formula & space group & system & functional & remark & result \\
\hline
Ca2Ni3RuP4 & No. 115 & - & r²SCAN & - & total magnetic moment per atom 0.00 μB per atom \\
TaVAl2 & No. 123 & - & r²SCAN & - & mean atoms-in-molecules (AIM) charge on Ta -0.68 e; mean atoms-in-molecules (AIM) charge on V 0.45 e; mean atoms-in-molecules (AIM) charge on Al 0.11 e \\
ordered HgTeSe1.5S0.5 & No. 8 & biaxially strained by -0.75% in the (001) plane & HSE06+D3(BJ) & - & lowest zone-center optical phonon frequency (negative if imaginary) -58.80 cm^-1 \\
CsSnBi & P63mc & - & r²SCAN+rVV10 & - & conduction-band density-of-states effective mass 0.46 mₑ; conduction band effective density of states Nc at 300 K 7.9e+18 cm⁻³; gap to the next-higher conduction band 0.25 eV; effective mass (holes) 0.19 mₑ; m*_DOS,h 0.65 mₑ; NV (300 K) 1.3e+19 cm⁻³ \\
PbZnAlF7 & No. 15 & ion: Mn2+ & r²SCAN+U, scaled to measurement & - & Mn²⁺ luminescence energy from r2SCAN+U 2.29 eV \\
SrNi2S3 & No. 92 & - & r²SCAN & - & Ni 3d orbital occupancy per atom 8.7; centroid of the occupied Ni 3d PDOS (E_VBM = 0) -1.60 eV; S 3p orbital occupancy per atom 4.8; centroid of the occupied S 3p PDOS (E_VBM = 0) -3.57 eV \\
1L PtSe2 on a Ca2N electrode & - & - & r²SCAN+rVV10 & the sheet didn't stay whole & energy per unit area to separate the interface into unrelaxed slabs 2.08 J/m²; interlayer distance 2.44 Å; contact work function 3.59 eV; shift of the vacuum level caused by the 2D overlayer 1.15 eV \\
La4BiAs2 & No. 11 & substitutional Pb on the As site, 1-in-8 replacement & BEEF-vdW & - & electronic DOS in a window of about ±0.4 eV centered on the Fermi energy 0.866 states/eV per atom \\
WCrSi2 & No. 99 & - & r²SCAN & - & plasma frequency 3.21 eV; √⟨v_F²⟩ 4.32 ×10⁵ m/s; interconnect figure of merit ρλ 21.1 ×10⁻¹⁶ Ω m²; lowest free-carrier plasma energy 2.72 eV; largest intraband plasma frequency 3.43 eV; ρλ product along the best axis 18.8 ×10⁻¹⁶ Ω m² \\
Ba3Fe2O5Te & No. 123 & - & r²SCAN & - & formation enthalpy -2.27 eV/atom \\
BaAuTeF & No. 129 & - & r²SCAN+rVV10 & - & nearest-neighbour Ba–F distance 2.67 Å; nearest-neighbour Au–Te distance 2.85 Å \\
Sc2Rh5GaB2(100) slab & No. 127 & outermost layer B, subsurface Rh & r²SCAN & - & work function Φ 4.98 eV \\